orthorhombic AuLiO (Cmme, #67); revPBE; cell volume (Z = 4): 186.7 Å³
CsCuBrF2 (Cmcm); r2SCAN; cell volume (20 atoms): 434.2 Å³
tetragonal MgO (magnesia) (P42/mnm, #136); PBE; cell volume (Z = 4): 101.6 Å³
tetragonal ReNbSi4 (P4/mmm, #123); r2SCAN; cell volume: 82.02 Å³; number of formula units Z: 1
orthorhombic RuSrBa2O5 (Immm, #71); SevenNet-0 (machine-learned potential); cell volume: 298.4 Å³; number of atoms in the cell: 18; volume per atom: 16.58 Å³
Ba2MgMoO6 (Fm-3m); PET-OMat-S (machine-learned potential); cell volume (Z = 4): 548.6 Å³
cubic ZnRbCsTe (F-43m, #216); r2SCAN+D3(BJ)-ATM; cell volume (16 atoms): 665.8 Å³; volume per atom: 41.61 Å³
trigonal BiLaS3 (P3m1, #156); PET-OMat-S (machine-learned potential); cell volume (5 atoms): 132.7 Å³
La2NIBr2 (Ima2); r2SCAN; cell volume: 703.4 Å³; number of formula units Z: 4
monoclinic ZnHg2Cd2STe4 (Cm, #8); r2SCAN; cell volume: 634.9 Å³; number of atoms in the cell: 20
tetragonal SrRb2Cl4 (I4/mmm, #139); r2SCAN+D3; cell volume: 513.7 Å³; number of formula units Z: 2
GaAlN2 (R3m); LDA; cell volume (hexagonal axes): 128.4 Å³; number of formula units Z: 3
LaPtGe3 (I4mm); r2SCAN+SOC; cell volume (Z = 2): 202.7 Å³
cubic Co2ReGe (Fm-3m, #225); PBEsol; cell volume (Z = 4): 195.1 Å³; volume per atom: 12.19 Å³
orthorhombic BeVB4 (Pmma, #51); r2SCAN; cell volume: 93.96 Å³; number of atoms in the cell: 12
tetragonal In3Co2Mn (P4/mmm, #123); PBEsol; cell volume: 91.13 Å³; number of atoms in the cell: 6
trigonal Zr3SnSTe7 (P3m1, #156); rev-vdW-DF2; cell volume: 369.4 Å³; number of formula units Z: 1
B2 HgLi; r2SCAN; cell volume (Z = 1): 35.86 Å³
tetragonal AuKC2 (P4/mmm, #123); r2SCAN; cell volume (4 atoms): 93.84 Å³
rhombohedral Ta3N2 (R-3c, #167); r2SCAN; cell volume (hexagonal axes, 30 atoms): 368.1 Å³
rhombohedral Al9PdAg5 (R3, #146); HSE06; cell volume (hexagonal axes): 783.4 Å³; number of atoms in the cell: 45
monoclinic ScSbSe3 (P21/m, #11); r2SCAN+D4; cell volume: 265.0 Å³; number of atoms in the cell: 10; volume per atom: 26.50 Å³
Mn4NiAuN2 (P-6m2); r2SCAN; cell volume: 94.88 Å³; number of formula units Z: 1
tetragonal ZnRh2Hf (P4/mmm, #123); r2SCAN; cell volume (4 atoms): 60.04 Å³; volume per atom: 15.01 Å³